First-principles data

SevenNet-0 (machine-learned potential) predicts that Ba2Cu3O5 (space group Immm) has a bulk modulus of 102 GPa.